Computed values

At the r2SCAN with HSE06 band edges level, C on N's site in Mg2NbN3 in C2/c (site 8f at 0.16 0.43 0.07, in the growth that favours it most) (remark: further charges may be stable) shows a formation energy with the Fermi level at midgap of 1.73 eV.
At the HSE06 level, a (010) slab of clinopyroxene CaMgGe2O6 (MgO2-terminated, with CaO2 beneath, from the bulk band edges) shows a VBM depth below vacuum of 7.50 eV.
According to r²SCAN, Cr5B4 in Pnma (remark: the magnetic order is undecided) has a largest site-resolved magnetic moment of 1.55 μ_B, a saturation magnetic polarisation Js of 0.00 T, a magnitude of the spin polarization at the Fermi level of 0.00 % and an energy of the lowest non-ferromagnetic order relative to the ferromagnetic state of 0.0 meV per magnetic atom.
According to r²SCAN, Ba5SrZn4 in P4/mmm has a ratio of absorption cross-section to particle volume for a small sphere suspended in water at wavelengths of 400 to 700 nm of 44 μm²/μm³ and a ratio of absorption cross-section to particle volume for a small sphere suspended in water at wavelengths of 700 to 1350 nm of 7.7 μm²/μm³.